First-principles data

At the r2SCAN level, CaNiZnSi2 in I-4m2 shows an interband contribution to ε2 at 0.5 eV of 29, an interband contribution to ε2 at 0.75 eV of 32, an interband contribution to ε2 at 1 eV of 22, an interband contribution to ε2 at 1.25 eV of 12, an interband contribution to ε2 at 1.5 eV of 9.1 and an interband contribution to ε2 at 2 eV of 9.3.